HSE12 run on Co6PtGe4 (P3m1) (remark: another spin order may be lower) finished: total magnetic moment = 10.27 μB/formula unit
r2SCAN meta-GGA run on MnLi2N (P6/mmm, No. 191) finished: total magnetic moment per formula unit = 0.00 μB
HSEsol run on LaEu4Ba (P4/mmm, No. 123) (remark: another spin order may be lower) finished: total magnetic moment = 30.35 μB per formula unit
r2SCAN+U+rVV10 run on Ti4Ag8LiCl24 (C2/m, No. 12) (remark: the magnetic order is undecided) finished: magnetic moment per formula unit = 1.00 μB
r2SCAN meta-GGA run on FeMnHf2 (Fm-3m, No. 225) finished: net magnetic moment per f.u. = 3.71 μB
HSE06 hybrid DFT run on Ni2Pt2Fe3Mn3 (P4mm, No. 99) (remark: another spin order may be lower) finished: magnetic moment per formula unit = 22.88 μB
r2SCAN meta-GGA run on Ru2FeScB2 (P-6m2, No. 187) finished: total magnetic moment per formula unit = 0.00 μB
vdW-DF2 run on FeIr2Ge (Fm-3m) (remark: another spin order may be lower) finished: total spin moment = 3.65 μB per formula unit
r2SCAN meta-GGA run on Na4MgMn3F12 (Cmmm) (remark: another spin order may be lower) finished: net magnetic moment = 5.0 μB/formula unit
GGA-PBE run on Cu2CaO4 (I4_1/a, No. 88) finished: total magnetic moment = 0.00 μB per formula unit
r2SCAN meta-GGA run on La2Sc3Ni5 (Pmm2) finished: magnetic moment per formula unit = 0.00 μB
r2SCAN meta-GGA run on ScNaTe2 (R-3m, No. 166) finished: total spin moment per formula unit = 0.00 μB
PBEsol+SOC run on Sr2PtCo3 (R-3m) (remark: another spin order may be lower) finished: total spin moment = 4.15 μB/formula unit
DFT-LDA run on CuPtCeLaMg4 (Amm2, No. 38) (remark: another spin order may be lower) finished: magnetic moment per formula unit = 0.68 μB
DFT-LDA run on VZr2C2N (I4/mmm, No. 139) finished: net magnetic moment per f.u. = 0.19 μB
r2SCAN+rVV10 run on Sr2(VO)3(SeO3)5 (Pnma) (remark: in its own antiferromagnetic order) finished: magnetic moment per formula unit = 0.00 μB